{"formula": "monoclinic Rb₂S₄Sn₂Sr", "sg": "C2/m, #12", "xc": "r²SCAN + spin-orbit coupling", "valence spin splitting [meV]": 0.00, "valence spin splitting coefficient α [eV Å]": 0.00, "conduction spin splitting [meV]": 0.00, "conduction spin splitting coefficient α [eV Å]": 0.00}